Q: What does PBEsol+DMFT give for the yttrium iron carbide YFeC2 in P4/nmm (in the unit cell of LuFeC2)?
A: The electronic specific heat coefficient C_el/T is 11.256 mJ/(mol K²).